First-principles data

Ge1 Sb1 Se1 (#52)
functional: r2SCAN+D4
unit-cell volume (Z = 8): 720.2 Å³

ordered MgSn0.5Ge0.5O3 (#146)
functional: DFT-PBE
unit-cell volume (hexagonal axes): 325.8 Å³
number of atoms in the cell: 30

LuTiO3 perovskite
functional: DFT-r2SCAN
unit-cell volume: 223.2 Å³
number of formula units Z: 4
volume per atom: 11.16 Å³

Cs1 Li1 Na1 S4 Ta1 (#82)
functional: DFT-PBEsol
unit-cell volume: 430.0 Å³
number of atoms in the cell: 16